Compound, Symmetry, Theory, Remark, Result
ScZr5N6, C2/m, r2SCAN, -, cell volume 286.4 Å³; number of formula units Z 2
In2Ge2ScGaS6, C2, HSE06, -, unit cell volume 530.9 Å³; number of atoms in the cell 24; volume per atom 22.12 Å³
GdRbS2, R-3m, HSE06, -, "cell volume (hexagonal axes, 12 atoms) 337.6 Å³; volume per atom 28.14 Å³"
3C-silicon carbide, -, r2SCAN, -, unit cell volume 83.08 Å³; number of atoms in the cell 8
orthorhombic Ag4La3Zn4, Immm, r2SCAN, -, unit cell volume 497.4 Å³; number of atoms in the cell 22; volume per atom 22.61 Å³
hexagonal Ag5In, P-62m, AM05, -, unit cell volume 103.9 Å³; number of atoms in the cell 6
monoclinic CoF8Sb2, C2/m, r2SCAN+U+rVV10, -, cell volume V 365.4 Å³; number of formula units Z 2; volume per atom 16.61 Å³
Pt7Ni, Fm-3m, r2SCAN, doubtful, cell volume 476.5 Å³; number of formula units Z 4
orthorhombic MoNb, Cmme, r2SCAN, -, conventional cell volume 133.7 Å³; number of formula units Z 4
rhombohedral Cd2S4SeZn3, R3m, PBEsol, -, cell volume (hexagonal axes) 660.6 Å³; number of atoms in the cell 30
orthorhombic CoMnNiPt, Pmmm, MACE-MPA-0 (machine-learned potential), -, unit cell volume (Z = 1) 51.43 Å³; volume per atom 12.86 Å³
hexagonal Co3Ge2Nb, P6_3/mmc, AM05, -, cell volume (Z = 2) 148.6 Å³
monoclinic C6H6N2O2, P2_1/c, r2SCAN+rVV10, -, unit cell volume 285.4 Å³; number of atoms in the cell 32; volume per atom 8.920 Å³
CaPt2GeSi, P4/nmm, PBEsol, -, cell volume V (Z = 2) 178.2 Å³
rhombohedral B2BaLuO6, R-3, PBEsol, -, "cell volume (hexagonal axes, Z = 3) 410.2 Å³; volume per atom 13.67 Å³"
YBiTe3, P21/m, r2SCAN+rVV10, -, volume of the unit cell 702.2 Å³; number of atoms in the cell 20; volume per atom 35.11 Å³
tetragonal P4SSc5, I4/mmm, PBEsol, -, conventional cell volume (20 atoms) 357.7 Å³
tetragonal Ir2ScTiV, I-4m2, r2SCAN, -, unit cell volume (10 atoms) 177.6 Å³
hexagonal In2N, P6_3mc, r2SCAN+rVV10, -, volume of the conventional unit cell (Z = 2) 101.8 Å³
trigonal AsGa3Sb2, P3m1, PBEsol, -, volume of the conventional unit cell 159.7 Å³; number of atoms in the cell 6
monoclinic O6SnTi2, P2_1/c, r2SCAN+rVV10, -, cell volume 388.1 Å³; number of formula units Z 4
rhombohedral Ba4MgSe5, R-3m, HSE06, -, "unit cell volume (hexagonal axes, Z = 3) 986.9 Å³"
monoclinic F5VZn, C2/c, r2SCAN+U, -, conventional cell volume (28 atoms) 349.4 Å³; volume per atom 12.48 Å³
monoclinic Al2As4Sr3, C2/m, PET-OMAD-S (machine-learned potential), -, unit cell volume 463.5 Å³; number of formula units Z 2
monoclinic Co2NiRuSi8, P2/m, PET-OMat-S (machine-learned potential), -, cell volume 163.4 Å³; number of formula units Z 1
tetragonal NbScSi, P4/nmm, PBEsol, -, volume of the conventional unit cell (Z = 2) 108.5 Å³
cubic F6K2MgZn, Fm-3m, B3LYP, -, unit cell volume 536.9 Å³; number of atoms in the cell 40; volume per atom 13.42 Å³
rhombohedral zinc tin nitride (ZnSnN2), R-3m, LDA, -, unit-cell volume (hexagonal axes) 129.0 Å³; number of atoms in the cell 12
orthorhombic AlLaSe2, Pmn2_1, mBEEF, -, unit cell volume 196.2 Å³; number of formula units Z 2; volume per atom 24.52 Å³
monoclinic AlGaO3, Cm, PET-MAD-S 1.6 (machine-learned potential), -, cell volume V 198.8 Å³; number of atoms in the cell 20
monoclinic BaSb2, C2/m, PBEsol, -, cell volume (Z = 2) 211.5 Å³; volume per atom 35.25 Å³
tetragonal AlCu4Rh2Ti5, I4mm, MACE-MPA-0 (machine-learned potential), -, cell volume V (24 atoms) 347.0 Å³